Compound; Space group; Method; PDOS(EF) of scandium 3d orbitals per eV per atom of Sc; PDOS(EF) of zirconium 4d orbitals per eV per atom of Zr; PDOS(EF) of rhodium 4d orbitals per eV per atom of Rh
Sc2ZrRh3; P4/mmm; r2SCAN meta-GGA; 0.42; 0.83; 0.53